DFT results

Ag$_2$PtF$_6$ (space group P4$_2$/mnm) by r²SCAN (remark: has imaginary modes) -> most imaginary phonon frequency -34 cm-1, highest phonon frequency 573 cm-1, highest longitudinal phonon frequency at gamma 572 cm-1
TaFeP (space group Pnma), electrons as charge carriers by HSE06+SOC -> highest power factor over relaxation time (300 K) 0.17 ×10¹⁰ W/(m K² s), highest power factor over relaxation time (600 K) 0.57 ×10¹⁰ W/(m K² s), highest power factor over relaxation time (900 K) 0.92 ×10¹⁰ W/(m K² s)
Mg$_4$ZrN$_4$ (space group P$\bar{1}$), Zr$_\text{i}$ defect by DD-RSH-CAM -> transition level above valence band (+4/+3) 1.93 eV, transition level below conduction band (+4/+3) 0.92 eV
Tl$_3$OF (space group P2$_1$/m) by r2SCAN+rVV10 -> mean electron mass 0.45 electron masses
CdInPS (space group R3m), +2.4% uniaxial strain along [0001], other dimensions held by r²SCAN -> mean distance to the nearest neighbour 2.559 Å, shortest distance from P to its first shell of neighbours 2.546 Å, longest distance from P to its first shell of neighbours 2.574 Å
BeCN$_2$ (space group I$\bar{4}$2d), p-type carriers by r2SCAN+SOC -> highest power factor over relaxation time (300 K) 21 ×10¹⁰ W/(m K² s), highest power factor over relaxation time (600 K) 46 ×10¹⁰ W/(m K² s), highest power factor over relaxation time (900 K) 62 ×10¹⁰ W/(m K² s)
Mn$_3$Ni$_7$Ge$_2$ (space group I4/mmm) by r²SCAN -> plasma frequency 4.24 eV, rms Fermi velocity 4.42 ×10⁵ m/s, resistivity times mean free path 16.0 ×10⁻¹⁶ Ω m², lowest plasma frequency 3.68 eV, highest plasma frequency 4.50 eV, resistivity times mean free path along best axis 13.8 ×10⁻¹⁶ Ω m²
Mg2Pd3O8 (space group C2/m) by r2SCAN shifted to the HSE06 gap -> refractive index at 589 nm (along a) 2.57, refractive index at 589 nm (along b) 2.75, refractive index at 589 nm (perpendicular to the ab plane) 2.84
diamond cubic silicon, Sb$_\text{Si}$-F$_\text{i}$ pair by HSE06 -> metastable transition level above valence band (+2/+1) 0.79 eV, metastable transition level below conduction band (+2/+1) 0.35 eV
BaNi2Sn2O7 (space group I4/mmm) by LDA (remark: not the ground state) -> density of states within about 0.4 eV of the Fermi level 0.355 states/eV per atom, spin polarisation near the Fermi level -29.81 %, largest spin moment on one atom 1.413 μB
ilmenite magnesium metastannate, Al$_\text{Sn}$ defect by r2SCAN with HSE06 band edges (remark: further charges may be stable) -> zero phonon line (electron capture at charge 0) 2.69 eV, relaxation energy (electron capture at charge 0) 1.38 eV, mean phonon energy (electron capture at charge 0) 58 meV, lower bound on the Huang Rhys factor (electron capture at charge 0) 23.9, classical barrier to nonradiative capture (electron capture at charge 0) 0.31 eV, emission peak if radiative (electron capture at charge 0) 1.31 eV
Cu2Fe2Ge4O13 (space group P21/m) by r2SCAN+U -> electron mass (along b) 46 m_e
UTiI$_6$ (space group C2/m) by r2SCAN+U+rVV10 -> sizes of spin moments (with spin-orbit coupling, U) 2.10 μB, sizes of spin moments (with spin-orbit coupling, Ti) 1.54 μB, net spin moment (with spin-orbit coupling) 3.92 μB per formula unit
C$_{13}$H$_{14}$Br$_2$ (space group P$\bar{1}$) by r2SCAN+rVV10 -> electron density of states mass 9.9 m_e, effective density of conduction states at 300 K 7.8e+20 per cm³, distance to the next conduction band 0.00 eV, hole mass 6.0 m_e, hole density of states mass 8.6 m_e, effective density of valence states at 300 K 6.4e+20 per cm³
In$_5$Se (space group P4/mmm) by r²SCAN -> calculated band gap 0.00 eV
gamma′-tetracobalt nitride, +2% uniaxial strain along [111], other dimensions held by PET-OMat-S (machine-learned potential) -> lowest optical phonon at the zone centre (negative if imaginary) 100.0 cm⁻¹